First-principles data

- ZrSi2 in Cmcm, +3% uniaxial strain along [100], other dimensions held: LDA density of states within about 0.2 eV of the Fermi level 0.287 states/eV per atom
- In3Ga2Bi2 in #12: AM05 density of states within about 0.2 eV of the Fermi level 0.424 states/eV per atom